Computed values

BeZn2CdSeTe3 (Pm)
functional: PBEsol+D3
V/N: 25.6 A^3/atom

CGe3Si6 (Imm2, orthorhombic)
functional: GFN1-xTB (tight binding)
frequency of the lowest Γ-point optical mode (negative values denote imaginary frequencies): 64.99 cm⁻¹

SrNiIn3 (Pnma, orthorhombic)
functional: r2SCAN meta-GGA
n(Ni 3d) per atom summed over filled states: 8.9
Ni 3d-band center vs. E_F (occupied states): -1.64 eV
n(In 5s) per atom summed over filled states: 1.2
In 5s-band center vs. E_F (occupied states): -5.46 eV
n(In 5p) per atom summed over filled states: 2.3
In 5p-band center vs. E_F (occupied states): -2.73 eV

LaMg3Zn2 (C2/m, monoclinic)
functional: r2SCAN meta-GGA
wavelength of the reflectance dip: 420 nm
reflectivity at the dip wavelength: 56 %